Computed values

## SrGa2PtO6 (space group R-3)
r2SCAN meta-GGA results
volume of the conventional unit cell (hexagonal axes, Z = 3): 411.0 Å³

## V7Ru (space group I4/mmm)
r2SCAN meta-GGA results
volume of the conventional unit cell: 210.4 Å³
number of atoms in the cell: 16

## AlMn3V4 (space group #160)
r2SCAN meta-GGA results
volume of the conventional unit cell (hexagonal axes): 317.3 Å³
number of formula units Z: 3

## As4SeS3Br4 (space group #8)
PET-OMat-S+D3(BJ) (machine-learned potential) results
volume of the conventional unit cell (Z = 2): 610.7 Å³
volume per atom: 25.45 Å³

## BaSi2 (space group P6/mmm)
r2SCAN meta-GGA results
volume of the conventional unit cell (Z = 1): 75.45 Å³

## Pt3Ni5 (space group Cmmm)
DFT (PBEsol) results
volume of the conventional unit cell: 196.3 Å³
number of formula units Z: 2

## SnSr4O6 (space group #167)
DFT-LDA results
volume of the conventional unit cell (hexagonal axes, Z = 6): 970.5 Å³

## Ir2Co2C (space group #123)
DFT-LDA results
remark: doubtful
volume of the conventional unit cell: 55.05 Å³
number of atoms in the cell: 5
volume per atom: 11.01 Å³

## V4C2P (space group #63)
r2SCAN meta-GGA results
volume of the conventional unit cell (28 atoms): 298.5 Å³

## Ga2SrP2 (space group #166)
CAM-B3LYP results
volume of the conventional unit cell (hexagonal axes, Z = 3): 338.3 Å³

## MoNi2S5 (space group #156)
r2SCAN+rVV10 results
volume of the conventional unit cell (Z = 8): 1037 Å³

## Y5Sb3 (space group #193)
DFT (PBEsol) results
volume of the conventional unit cell: 425.0 Å³
number of formula units Z: 2

## PtCo8 (space group I4/mmm)
DFT (PBEsol) results
volume of the conventional unit cell (18 atoms): 197.4 Å³

## Sr3Ag2Br8 (space group C2/m)
r2SCAN+rVV10 results
volume of the conventional unit cell (Z = 2): 865.3 Å³
volume per atom: 33.28 Å³

## 2H-MnBaO3 (space group #194)
r2SCAN meta-GGA results
volume of the conventional unit cell: 135.8 Å³
number of atoms in the cell: 10

## HfZrGeSiO8 (space group I-4)
RPBE results
volume of the conventional unit cell: 254.2 Å³
number of atoms in the cell: 24

## Al2ScYO6 (space group #146)
MACE-MPA-0+D3(BJ) (machine-learned potential) results
volume of the conventional unit cell (hexagonal axes, Z = 3): 320.7 Å³

## Ti2La4N4Te3S (space group #38)
SevenNet-l3i5 (machine-learned potential) results
volume of the conventional unit cell: 592.8 Å³
number of formula units Z: 2
volume per atom: 21.17 Å³

## TiHfS4 (space group #164)
PBE+D3(BJ) results
volume of the conventional unit cell (6 atoms): 119.9 Å³

## Be2HgSSe2 (space group #156)
Hartree-Fock results
volume of the conventional unit cell: 125.3 Å³
number of formula units Z: 1

## Co3Si (space group #194)
MACE-MPA-0 (machine-learned potential) results
volume of the conventional unit cell: 85.37 Å³
number of formula units Z: 2

## VNb2SiC (space group #63)
r2SCAN meta-GGA results
volume of the conventional unit cell (20 atoms): 271.2 Å³

## BiLiS2 (space group #166)
DFT (PBE) results
volume of the conventional unit cell (hexagonal axes): 262.7 Å³
number of formula units Z: 3

## Be2OsNi2Tm (space group #65)
DFT-LDA results
volume of the conventional unit cell (12 atoms): 144.7 Å³
volume per atom: 12.06 Å³